{"compound": "cubic calcium fluoride (110) on top of face-centered cubic platinum(110)", "method": "r²SCAN+rVV10", "remark": "this method missed its lab check", "static dielectric constant ε⊥ of the film perpendicular to its plane": 6.92}